Calculated properties

ZrSnSeS3 (Pmn2_1) by r2SCAN+rVV10 => layer thickness between outermost atomic planes 3.07 Å, strain ε of the layer when freed from the bulk 0.0 %, basal spacing of the crystal 6.02 Å, shortest interlayer contact 3.67 Å
V3Cl8 (C2/m) by r2SCAN+U+rVV10 => layer thickness between outermost atomic planes 2.83 Å, basal spacing of the crystal 5.70 Å, shortest interlayer contact 3.56 Å
MnVTe4 (P2/m) by r2SCAN+rVV10 => layer thickness between outermost atomic planes 3.30 Å, basal spacing of the crystal 6.23 Å, shortest interlayer contact 3.73 Å
LaCeO2I2 (P4mm) by r2SCAN+rVV10 => layer thickness between outermost atomic planes 6.13 Å, basal spacing of the crystal 9.12 Å, shortest interlayer contact 4.22 Å